{"compound": "Ba2 Rb1 S5 U1", "space_group": "Immm, No. 71", "method": "r2SCAN+rVV10", "volume of the conventional unit cell (18 atoms) [Å³]": 574.4}
{"compound": "Bi5 Sc1 Sn3", "space_group": "P3m1, No. 156", "method": "r2SCAN+rVV10", "unit cell volume [Å³]": 607.1, "number of atoms in the cell": 18}
{"compound": "Al2 In5 N7", "space_group": "R-3m, No. 166", "method": "PET-MAD-S 1.6 (machine-learned potential)", "conventional cell volume (hexagonal axes, 42 atoms) [Å³]": 476.9}
{"compound": "Ba1 O6 Sn1 Te1", "space_group": "P312, No. 149", "method": "hybrid DFT (HSE06)", "volume of the unit cell [Å³]": 142.7, "number of formula units Z": 1, "volume per atom [Å³]": 15.86}
{"compound": "Nb1 Pt8", "space_group": "I4/mmm, No. 139", "method": "DFT (r2SCAN)", "unit cell volume [Å³]": 277.7, "number of formula units Z": 2}
{"compound": "Ag1 Zn1", "space_group": "Cmmm, No. 65", "method": "DFT (r2SCAN)", "unit cell volume (8 atoms) [Å³]": 124.1}
{"compound": "Na2 O8 Sr3", "space_group": "C2/m, No. 12", "method": "hybrid DFT (HSE06)", "unit-cell volume [Å³]": 358.3, "number of formula units Z": 2}
{"compound": "ordered In0.25Ga0.75Se", "space_group": "P3m1, No. 156", "method": "SevenNet-0+D3(BJ) (machine-learned potential)", "volume of the conventional unit cell [Å³]": 207.8, "number of atoms in the cell": 8}
{"compound": "La2Si2Te", "space_group": "P-6m2", "method": "DFT (r2SCAN)", "unit cell volume (Z = 1) [Å³]": 133.4}
{"compound": "C1 N2 Nb3", "space_group": "P-3m1, No. 164", "method": "DFT (PBEsol)", "cell volume (Z = 2) [Å³]": 128.0}
{"compound": "As1 P3 Y4", "space_group": "C2/m, No. 12", "method": "DFT (r2SCAN)", "unit-cell volume [Å³]": 374.1, "number of formula units Z": 2, "volume per atom [Å³]": 23.38}
{"compound": "ordered ZrIBr0.25Cl0.75", "space_group": "P1, No. 1", "method": "rVV10", "unit-cell volume (12 atoms) [Å³]": 350.5}